Computed values

cubic BeNi2Si (Fm-3m)
functional: r²SCAN, harmonic
ω_upper/ω_lower of the lowest phonon gap (r2SCAN, 1 if none): 1.42
vibrational zero-point energy at the r²SCAN level: 51.1 meV/atom
lattice vibrational entropy (r2SCAN, T = 298 K): 91.6 J/(mol K)

orthorhombic Nb11RuSi24 (C222), element: Ru
functional: r²SCAN, harmonic
ω_upper/ω_lower of the lowest phonon gap (r2SCAN, 1 if none): 1
vibrational zero-point energy at the r²SCAN level: 50.3 meV/atom
lattice vibrational entropy (r2SCAN, T = 298 K): 774 J/(mol K)
Ru phonon band center from r2SCAN: 142 cm⁻¹
mean force constant of Ru (r2SCAN): 131 N/m
1D u_rms(Ru) at 0 K (r2SCAN): 0.0357 Å

tetragonal MoSi3Tc4 (I4/mcm)
functional: r²SCAN, harmonic
ω_upper/ω_lower of the lowest phonon gap (r2SCAN, 1 if none): 1
vibrational zero-point energy at the r²SCAN level: 42.8 meV/atom
lattice vibrational entropy (r2SCAN, T = 298 K): 217.6 J/(mol K)

GaNV2 MAX phase
functional: r²SCAN, harmonic
ω_upper/ω_lower of the lowest phonon gap (r2SCAN, 1 if none): 1.59
vibrational zero-point energy at the r²SCAN level: 55.8 meV/atom
lattice vibrational entropy (r2SCAN, T = 298 K): 88.8 J/(mol K)